1. Magnéli phase tetravanadium heptoxide: PBE+U total spin moment 6.00 μB per formula unit